Fr₂LiMoF₆ in Fm3̄m, no. 225 by r²SCAN+U → EFG tensor eigenvalue Vzz for Fr 0.00 ×10²¹ V/m², EFG tensor eigenvalue Vzz for Li 0.00 ×10²¹ V/m², EFG tensor eigenvalue Vzz for Mo 0.00 ×10²¹ V/m², EFG tensor eigenvalue Vzz for F 8.94 ×10²¹ V/m², F quadrupolar asymmetry parameter ηQ 0.00
Sr₃Al₂As₃P in C2, no. 5, uniaxially strained by -1.2% along [100] by hybrid DFT (HSE06) → unit-cell parameter a 13.33 angstrom, b-axis length 10.41 angstrom, c 6.813 angstrom, density ρ 4.022 g/cm^3, mean nearest-neighbour distance 2.641 angstrom, d_min(As–first shell) 2.465 angstrom
ScMo₄ in I4/m, no. 87 by DFT (r2SCAN) → unscreened Drude plasma frequency ħω_p 5.18 eV, minimum unscreened plasma energy over polarizations 4.94 eV, lowest plasmon energy 10.94 eV, localized surface plasmon resonance quality factor −ε1/ε2 at 633 nm 0.06, solar-weighted absorptance of an optically thick sample 36 %, T_vis of a 10 nm film 15 %
BaPtTe₂ in Cmcm, no. 63 by DFT (r2SCAN) → volume 34.3 Å³ per atom
ScMgPtGa in F4̄3m, no. 216 by DFT (r2SCAN) → volume 17.2 Å³ per atom
Cs₂SiF₆ in Fm3̄m, no. 225 by DFT (r2SCAN) → frequency of the most intense IR-active phonon 718 1/cm, IIR of the strongest band 1576 km/mol, total infrared intensity 2064 km/mol, maximum polar LO phonon wavenumber 773 1/cm
KAlF₄ in P4/mmm, no. 123 by DFT (r2SCAN) → ratio of bulk to shear moduli (K/G) 3.06, longitudinal sound velocity 5.73 km/s, transverse sound velocity 2.74 km/s, average elastic wave velocity vm 3.08 km/s, Debye temperature TD 385 K, minimum lattice thermal conductivity 1.1 W/mK
Ba₂NpSe₄ in Pbam, no. 55 by r²SCAN+rVV10 shifted to the HSE06 gap → refractive index for 589 nm light polarised parallel to the a-axis 2.52, real part of the refractive index for E ∥ b at 589 nm 2.63, refractive index at 589 nm for light polarized along c 2.65
InGaZnO₄ in P2/m, no. 10, Hᵢ-V_O pair, ordered alloy structure by DFT (r2SCAN) → binding energy of the complex (V_O× + Hᵢ• -> (V_O-Hᵢ)•, positive if bound) 1.08 eV
Sc₃WFe₈ in R3m, no. 160 by DFT (r2SCAN) → shear elastic modulus 84.8 GPa, tensile modulus 211 GPa, lateral contraction ratio ν 0.24, density ρ 7.54 g/cm^3, K 137 GPa, Ranganathan–Ostoja-Starzewski anisotropy index 0.13
CuMg₂O₃ in Immm, no. 71 by r²SCAN+U → E(lowest collinear) − E(spin spiral) 0.0 meV per magnetic atom, angular deviation δθ from collinearity for the nearest twisted spin pair in the magnetic spiral 0.00 degrees, spin-spiral twist rate q 0 ° per nm
InAlCl6 in C2 by PBEsol+D3(BJ) → volume 23.0 Å³ per atom
La₂Sc₂Sn₂O in I4/mmm, no. 139 by DFT (r2SCAN) → product of resistivity and electron mean free path along the least favourable axis 68.8 ×10⁻¹⁶ Ω m², spin polarization of the current 56 %
MnRu₆Si₅ in Cmmm, no. 65 by DFT (r2SCAN) → magnetization M 0.00 μ_B/atom
YIrAs in P6̄2m, no. 189 by DFT (r2SCAN) → ⟨ε2^inter⟩ (800–2500 nm) 26
Pd₄Au₃In₄ in Immm, no. 71 by DFT (r2SCAN) → minimum Pd–In interatomic distance 2.69 angstrom, minimum Au–In interatomic distance 2.80 angstrom